We ran DFT (r2SCAN) on cubic MgCoMo₄O₈ in F-43m, No. 216 and found that its cell volume V is 622.7 Å³ and its number of atoms in the cell is 56. When Sr4TeSI2 in P2/m is calculated with hybrid DFT (HSE06), the cell volume V (8 atoms) is 278.0 Å³. We ran DFT-PBEsol on orthorhombic Ge₅CdSe₄Te₂ in Pmm2, No. 25 and found that its cell volume V is 276.9 Å³ and its number of formula units Z is 1. We ran PET-MAD-S 1.6 (machine-learned potential) on Sc5Al in P-62m and found that its cell volume V (6 atoms) is 137.8 Å³.